We ran DFT-r2SCAN on CuHg₂BS₄ (space group #82) and found that its r²SCAN bandgap excluding SOC is 0.44 eV. We ran DFT-PBEsol on Hf₂Ta₃N₄ (space group #164) and found that its formation enthalpy is -1.39 eV atom⁻¹.